Simulation summary

formula & symmetry & theory & result \\
\hline
CrO(SO4) & Pnma & r²SCAN+U & ρ 3.48 g/cm³ \\
Ag1 In1 S1 Se1 & Cc & HSE06 + spin-orbit coupling & 900 K conductivity-to-relaxation-time ratio (undoped) 0.0026 ×10¹⁸ per Ω m s \\